Computed values

trigonal K<sub>3</sub>Na<sub>2</sub>AlF<sub>9</sub> (space group P-3m1) / r2SCAN / spin polarization P of the electric current -100 %